Calculated properties

Within PBEsol+DMFT, tetragonal VFe₃ (space group #139) is found to have an electronic specific heat coefficient Cel/T of 71.60 mJ/(mol K²).